Formula  Space group  Theory  Calculated E$_g$ [eV]  experimental value
MnNa$_2$S$_4$Sn  I-4, tetragonal  DFT-HSE06  3.1  NaSn0.5Mn0.5S2 (alloy, trigonal, R-3m): band gap = 0.7 eV